Simulation summary

rhombohedral CrMoF$_6$ [R-3] was studied in r²SCAN+U shifted to the HSE06 gap, where its direct absorption onset at α = 1 μm⁻¹ equals 4.22 eV, its calculated absorption threshold measured from the band-gap energy equals 1.02 eV, its direct absorption onset at α = 10 μm⁻¹ equals 4.61 eV, its direct absorption coefficient at 589 nm equals 0.00 per μm and its ideal solar conversion efficiency of a 0.5 micron thick PV cell without phonon-assisted absorption equals 0.0 %.

Within r²SCAN+rVV10 shifted to the HSE06 gap, tetragonal RbCaICl$_2$ [P4/mmm] is found to have a direct absorption onset at α = 1 μm⁻¹ of 5.77 eV, a calculated absorption threshold measured from the band-gap energy of 0.18 eV, a direct absorption onset at α = 10 μm⁻¹ of 6.13 eV, a direct absorption coefficient at 589 nm of 0.00 per μm and an ideal solar conversion efficiency of a 0.5 micron thick PV cell without phonon-assisted absorption of 0.0 %.

α′H-Ca$_2$SiO$_4$ was studied in r²SCAN shifted to the HSE06 gap, where its direct absorption onset at α = 1 μm⁻¹ equals 6.71 eV, its calculated absorption threshold measured from the band-gap energy equals 0.52 eV, its direct absorption onset at α = 10 μm⁻¹ equals 7.41 eV, its direct absorption coefficient at 589 nm equals 0.00 per μm and its ideal solar conversion efficiency of a 0.5 micron thick PV cell without phonon-assisted absorption equals 0.0 %.

Within r²SCAN+U shifted to the HSE06 gap, monoclinic FeSn$_2$F$_6$ [P2$_1$/c] is found to have a direct absorption onset at α = 1 μm⁻¹ of 5.12 eV, a calculated absorption threshold measured from the band-gap energy of 1.60 eV, a direct absorption onset at α = 10 μm⁻¹ of 5.34 eV, a direct absorption coefficient at 589 nm of 0.00 per μm and an ideal solar conversion efficiency of a 0.5 micron thick PV cell without phonon-assisted absorption of 0.1 %.

Within r²SCAN+rVV10 shifted to the HSE06 gap, monoclinic CdCN$_3$H$_6$I$_3$ [Cc] is found to have a direct absorption onset at α = 1 μm⁻¹ of 3.91 eV, a calculated absorption threshold measured from the band-gap energy of 0.10 eV, a direct absorption onset at α = 10 μm⁻¹ of 4.39 eV, a direct absorption coefficient at 589 nm of 0.00 per μm and an ideal solar conversion efficiency of a 0.5 micron thick PV cell without phonon-assisted absorption of 0.1 %.